Simulation summary

Ta4Ru intermetallic (I4/m, #87), (100) facet, 3.6 Å thick film
functional: DFT-r2SCAN
work function: 4.1 eV